Q: What does r2SCAN+rVV10 give for the trigonal SiO₂ (101̄0)/SiS₂ (100) interface?
A: The minimum distance across the interface d_min is 1.64 angstrom.

Task: estimate the r2SCAN+rVV10 result for Pm-3m TbZn(100) on I4/mmm Ba2HfS4(001).
Answer: minimum distance across the interface d_min 3.12 angstrom and interface dipole barrier 1.10 eV

Q: What does r2SCAN+rVV10 give for the Al (100)/TiPtGe (100) interface?
A: The minimum distance across the interface d_min is 2.43 angstrom and the interface dipole barrier is 0.03 eV.

Q: What does r2SCAN+rVV10 give for the CoGa (110)/Y₂S₃ (101̄) interface?
A: The minimum distance across the interface d_min is 2.22 angstrom and the interface dipole barrier is 0.60 eV.

Task: estimate the r2SCAN+rVV10 result for the LaSn₃ (110)/Zn₂SnO₄ (010) [spinel (110)] interface.
Answer: minimum distance across the interface d_min 2.10 angstrom and interface dipole barrier -1.06 eV

Task: estimate the r2SCAN+rVV10 result for the SiO₂ (100) (P4₁2₁2)/SrGd₂O₄ (001) interface.
Answer: minimum distance across the interface d_min 1.63 angstrom

Q: What does r2SCAN+rVV10 give for Pm-3m Fe4N(110) on F-43m BAs(110)?
A: The minimum distance across the interface d_min is 2.07 angstrom and the interface dipole barrier is -0.873 eV.

Q: What does r2SCAN+rVV10 give for Fm-3m PaAs(100) on P-4m2 InGaP2(001) [zincblende (100)]?
A: The minimum distance across the interface d_min is 2.81 angstrom and the interface dipole barrier is -0.96 eV.

Task: estimate the r2SCAN+rVV10 result for the Nb₂AlC (0001)/rhombohedral BaTiO₃ (112̄0) interface.
Answer: minimum distance across the interface d_min 2.10 angstrom and interface dipole barrier 1.26 eV

Q: What does r2SCAN+rVV10 give for the Al (111)/RbYS₂ (101̄4) interface?
A: The minimum distance across the interface d_min is 2.37 angstrom and the interface dipole barrier is 1.34 eV.

Task: estimate the r2SCAN+rVV10 result for the BaNb₄O₆ (100)/NaYS₂ (101̄4) interface.
Answer: minimum distance across the interface d_min 2.41 angstrom and interface dipole barrier -0.27 eV

Q: What does r2SCAN+rVV10 give for the VRh₃ (100)/MgGeN₂ (010) interface?
A: The minimum distance across the interface d_min is 1.81 angstrom and the interface dipole barrier is 1.24 eV.